DFT results

r²SCAN+rVV10 predicts that TbNiSb(110) grown on HfSiO₄(101) has a W_sep of 1.57 J m-2, a minimum distance across the interface d_min of 2.36 Å and an interfacial dipole shift of 1.07 eV.
r²SCAN+rVV10 predicts that Mg₆NiTe₂ (P6̄2m, No. 189) has a mean atomic volume of 22.0 Å³ per atom.
HSE06 + spin-orbit coupling gives the AlₓGa₁₋ₓN (x = 0.25)–InₓAl₁₋ₓN (x = 0.375) heterointerface, coherently strained to (0001)-oriented ZnO a conduction-band offset (second layer minus the first layer) of -0.569 eV and a calculated band gap of the first layer of 3.445 eV.
DFT-PBEsol predicts that CaAu₂InS₄ (I4̄2m, No. 121) has a minimum optical phonon frequency ω_min at the Γ point (imaginary modes negative) of -27.62 1/cm.
DFT (r2SCAN) gives SrAu₄Zn (C2/m, No. 12) a density of states at the Fermi level of 0.32 per eV per atom.
r²SCAN+rVV10 predicts that SmSI(0001) grown on Si₃Ge(110) [diamond structure (100)] has a W_sep of 0.19 J m-2, a minimum distance across the interface d_min of 3.21 Å and an interfacial dipole shift of -0.54 eV.
DFT (r2SCAN) predicts that LaIr₂Si₂ (P4/nmm, No. 129) has a ⟨ε_2^inter⟩ (800–2500 nm) of 30.
hybrid DFT (HSE06) gives mercury-site promethium (Pm_Hg) in HgCdSeS (R3m, No. 160) (remark: 4f levels left out) a (0/+) thermodynamic transition level above the valence band edge of 0.69 eV and a (0/+) thermodynamic transition level below the conduction band edge of 0.00 eV.
DFT (r2SCAN) predicts that Nb2WGa2 (P4/mbm) has an imaginary dielectric function ε_2 (interband only) at 3 eV of 18 and an imaginary dielectric function ε_2 (interband only) at 5 eV of 10.
DFT (r2SCAN) gives layered LiNbO₂ a root-mean-square displacement of Li along one axis at 298 K of 0.113 Å, a root-mean-square displacement of Nb along one axis at 298 K of 0.046 Å and a root-mean-square displacement of O along one axis at 298 K of 0.063 Å.
hybrid DFT (HSE06) gives HfZrAg₈ (C2/m, No. 12) (uniaxial [100] strain of +1.2%) a calculated bandgap energy of 0.00 eV.
DFT (r2SCAN) predicts that OsTc3N2 (P63/mmc) has a R(58.4 nm) from TDDFT of 32.6 %, a R(30.4 nm) from TDDFT of 0.58 %, a 1/α at 58.4 nm (TDDFT) of 4.1 nm and a 1/α at 30.4 nm (TDDFT) of 21.8 nm.